Computed values

compound; space group; functional; result
monoclinic Hf2Te(001) on tetragonal Sr3Ti2O7(001); -; r2SCAN+rVV10; "shortest interfacial contact distance 1.90 angstrom; interface dipole Δ 2.26 eV"
C1 Y3(001) surface; Immm; r2SCAN+rVV10; work function φ 3.17 eV